Calculated properties

We ran r2SCAN on the Rb-K-In-Pb compound Rb₂K₃InPb₈ [No. 166] and found that its m_e* is 0.24 m0. As measured, Ar (solid, Fm-3m) at ambient pressure has an electron mass of 0.5 m_e (from Wannier series of Xe impurity, impurity exciton spectra). When face-centered cubic Ar (pressurized to 3 GPa) is calculated with sX-LDA, the m_e* is 0.49 m0. We ran r2SCAN on Li2NpZrO6 [R3] and found that its m_e* is 4.60 m0. We ran r²SCAN+rVV10 on Rb3GaBi2 [Ibam] and found that its m_e* is 0.09 m0. When rubidium silver manganese bromide (Rb₃AgMn₂Br₈) [No. 164] is calculated with r²SCAN+U+rVV10, the m_e* is 0.48 m0. We ran HSE06 on MgZn₂SeTe₂ [No. 156] and found that its m_e* is 0.15 m0. When cesium cadmium nickel fluoride (Cs₂CdNiF₆) [No. 225] is calculated with r²SCAN+U, the m_e* is 0.56 m0. When zinc platinum oxide (ZnPtO₃) [No. 65] is calculated with TPSS, the m_e* is 0.61 m0. When RbMnP₃O₉ [No. 146] is calculated with r²SCAN+U, the m_e* is 0.55 m0. We ran r²SCAN+D3(BJ)-ATM on ordered Sn₀.₅Si₀.₅O₂ [No. 30] and found that its m_e* is 0.30 m0. When BaV(BO₃)₂ [No. 148] is calculated with r²SCAN+U, the m_e* is 2.30 m0. When gamma-Ti₃O₅ is calculated with HSE06, the m_e* is 2.40 m0. We ran r2SCAN on Y(SeO₄)F [No. 12] and found that its m_e* is 1.10 m0. We ran r²SCAN+rVV10 on sodium beryllium indium bromide (NaBeInBr₄) [No. 11] and found that its m_e* is 0.77 m0. When C6Cl6 [P21/c] is calculated with LDA (remark: doubtful), the m_e* is 0.74 m0. When Sr2CdSe3 [Immm] is calculated with LDA, the m_e* is 0.16 m0. We ran r2SCAN on CaBi4O9 [P2/c] and found that its m_e* is 1.20 m0. We ran r²SCAN+rVV10 on Cs₄InAsCl₁₂ [No. 123] and found that its m_e* is 1.60 m0. When In4GaN5 [R-3m] is calculated with r²SCAN+D3(BJ), the m_e* is 0.11 m0. When magnesium silver hafnium selenide (MgAg₂HfSe₄) [No. 82] is calculated with HSE06, the m_e* is 0.42 m0. When Cd₄Al₃GaAs₄O₄ [No. 1] is calculated with HSE06, the m_e* is 0.14 m0. We ran r2SCAN on the Mg-Zr-Ru-Sn compound MgZrRuSn [No. 216] and found that its m_e* is 0.74 m0. When TiSn₂V₃(PO₄)₆ [No. 1] is calculated with r²SCAN+U, the m_e* is 21.00 m0. We ran PBEsol on KHBrI [No. 6] and found that its m_e* is 0.35 m0. When FrAgCu₂TeSe [No. 8] (1/1 superlattice) is calculated with PBEsol+U+SOC, the m_e* is 0.35 m0. We ran r²SCAN+rVV10 on PdC₁₀N₂H₁₀Cl₂ [No. 2] and found that its m_e* is 8.30 m0. When K₂NaLiSSe [No. 25] is calculated with WC, the m_e* is 0.28 m0. We ran GLLB-SC on Rb₂TeCl₄Br₂ [No. 139] (uniaxial strain ∥ [110]: +1.6%, transverse dimensions constant) and found that its m_e* is 0.70 m0. When HgTeI [No. 12] is calculated with r²SCAN+rVV10, the m_e* is 0.20 m0. We ran r²SCAN+rVV10 on PaOTeBr [No. 160] and found that its m_e* is 4.20 m0. We ran r2SCAN on scheelite-type AgIO₄ and found that its m_e* is 0.38 m0. When cobalt oxide (Co₁₅O₂₈) [No. 2] is calculated with r²SCAN+U, the m_e* is 12.00 m0.